Task: estimate the r²SCAN+U shifted to the HSE06 gap result for Zn2Mn(PO4)2 (P2_1/c, monoclinic).
Answer: refractive index at 589 nm at 59° to the c axis 1.64, index of refraction for b-polarized light (589 nm) 1.67 and refractive index n at 29° from [100] (λ = 589 nm) 1.67

Q: What does r²SCAN+U shifted to the HSE06 gap give for MoO(PO4) (P-1, triclinic)?
A: The refractive index at 589 nm at 6° to the c axis is 1.97, the refractive index n at 25° from [100] (λ = 589 nm) is 2.01 and the refractive index n at 52° from [010] (λ = 589 nm) is 2.15.

Task: estimate the r²SCAN+rVV10 shifted to the HSE06 gap result for Mg2AuAlSe4 (I-42m, tetragonal).
Answer: refractive index at 589 nm (E ⊥ c) 2.61 and refractive index along the c axis at 589 nm 2.49

Task: estimate the r²SCAN+rVV10 shifted to the HSE06 gap result for C2H8CaN8O6 (C2/c, monoclinic).
Answer: refractive index n at 5° from [100] (λ = 589 nm) 1.62, index of refraction for b-polarized light (589 nm) 1.78 and refractive index at 589 nm nearly normal to the ab plane 1.89

Task: estimate the r²SCAN+rVV10 shifted to the HSE06 gap result for CsTlThCl6 (P-31c, trigonal).
Answer: refractive index at 589 nm (E ⊥ c) 1.80 and refractive index along the c axis at 589 nm 1.75

Q: What does r²SCAN shifted to the HSE06 gap give for SbO(PO4) (Fddd, orthorhombic)?
A: The refractive index for 589 nm light polarised parallel to the a-axis is 1.75, the index of refraction for b-polarized light (589 nm) is 1.76 and the refractive index along the c axis at 589 nm is 1.76.

Task: estimate the r²SCAN shifted to the HSE06 gap result for La3GaOS5 (Pnma, orthorhombic).
Answer: refractive index for 589 nm light polarised parallel to the a-axis 2.66, index of refraction for b-polarized light (589 nm) 2.65 and refractive index along the c axis at 589 nm 2.64

Q: What does r2SCAN give for HfRuFeGe (F-43m, cubic) (remark: doubtful: two programs disagree under PBEsol)?
A: The index of refraction at 589 nm is 5.405 and the extinction coefficient k at 193 nm is 2.898.

Task: estimate the r²SCAN+U shifted to the HSE06 gap result for V4OF11 (P-1).
Answer: refractive index at 589 nm at 43° to the c axis 1.66, refractive index n at 45° from [100] (λ = 589 nm) 1.68 and refractive index n at 42° from [010] (λ = 589 nm) 1.97

Task: estimate the r²SCAN+rVV10 shifted to the HSE06 gap result for CsKAsP2 (Fmmm).
Answer: refractive index for 589 nm light polarised parallel to the a-axis 2.39, index of refraction for b-polarized light (589 nm) 2.09 and refractive index along the c axis at 589 nm 3.78

Task: estimate the r²SCAN shifted to the HSE06 gap result for Sr2(HF2)(PF6)F2 (P-1).
Answer: refractive index n at 32° from [010] (λ = 589 nm) 1.40, refractive index n at 49° from [100] (λ = 589 nm) 1.42 and refractive index at 589 nm at 28° to the c axis 1.43

Task: estimate the r²SCAN shifted to the HSE06 gap result for K2Na2Sm4Ta2O13 (C2/c, monoclinic).
Answer: refractive index at 589 nm at 44° to the c axis 1.89, refractive index n at 18° from [100] (λ = 589 nm) 1.89 and index of refraction for b-polarized light (589 nm) 1.90

Q: What does r²SCAN shifted to the HSE06 gap give for CuAs3O8 (C2/m)?
A: The refractive index at 589 nm at 34° to the c axis is 1.24, the index of refraction for b-polarized light (589 nm) is 1.83 and the refractive index n at 42° from [100] (λ = 589 nm) is 2.52.

Q: What does r²SCAN+rVV10 shifted to the HSE06 gap give for Hg2ZnF8 (P-1, triclinic)?
A: The refractive index at 589 nm at 10° to the c axis is 4.65, the refractive index n at 22° from [100] (λ = 589 nm) is 2.41 and the refractive index n at 31° from [010] (λ = 589 nm) is 3.94.

Task: estimate the r²SCAN+rVV10 shifted to the HSE06 gap result for KLi2(OH)3 (P2_1/m, monoclinic).
Answer: index of refraction for b-polarized light (589 nm) 1.53, refractive index at 589 nm normal to the ab plane 1.56 and refractive index for 589 nm light polarised parallel to the a-axis 1.56

Q: What does r²SCAN+rVV10 shifted to the HSE06 gap give for NHS2O4Cl2 (P21/c)?
A: The refractive index at 589 nm normal to the ab plane is 1.65, the refractive index for 589 nm light polarised parallel to the a-axis is 1.69 and the index of refraction for b-polarized light (589 nm) is 1.75.

Task: estimate the r²SCAN shifted to the HSE06 gap result for LiCa2IO6 (R-3).
Answer: refractive index at 589 nm (E ⊥ c) 1.86 and refractive index along the c axis at 589 nm 1.85

Task: estimate the r²SCAN shifted to the HSE06 gap result for Sn15Os3O14 (Cm, monoclinic).
Answer: 589 nm index of refraction with vibration direction approximately normal to (100) 2.75, refractive index at 589 nm at 5° to the c axis 2.83 and index of refraction for b-polarized light (589 nm) 2.87

Task: estimate the r²SCAN shifted to the HSE06 gap result for NaInAs2O7 (C2/c, monoclinic).
Answer: refractive index at 589 nm nearly normal to the ab plane 1.73, refractive index n at 6° from [100] (λ = 589 nm) 1.75 and index of refraction for b-polarized light (589 nm) 1.76

Task: estimate the r²SCAN+rVV10 shifted to the HSE06 gap result for ZnF6 (P-1, triclinic).
Answer: refractive index n at 11° from [010] (λ = 589 nm) 1.36, refractive index n at 19° from [100] (λ = 589 nm) 1.39 and refractive index at 589 nm at 30° to the c axis 2.05

Q: What does r²SCAN shifted to the HSE06 gap give for SrBe2H6 (C2/m, monoclinic)?
A: The refractive index at 589 nm nearly normal to the ab plane is 1.85, the refractive index n at 3° from [100] (λ = 589 nm) is 1.92 and the index of refraction for b-polarized light (589 nm) is 1.93.

Q: What does r²SCAN+rVV10 shifted to the HSE06 gap give for Fr2RbAt3 (P-3m1, trigonal)?
A: The refractive index at 589 nm (E ⊥ c) is 1.84 and the refractive index along the c axis at 589 nm is 1.85.

Q: What does r²SCAN+U shifted to the HSE06 gap give for Ca4ZnCoSi4O14 (P-4)?
A: The refractive index at 589 nm (E ⊥ c) is 1.70 and the refractive index along the c axis at 589 nm is 1.71.

Task: estimate the r²SCAN+rVV10 shifted to the HSE06 gap result for K2GeBr2Cl2 (I4/mmm, tetragonal).
Answer: refractive index at 589 nm (E ⊥ c) 2.57 and refractive index along the c axis at 589 nm 2.04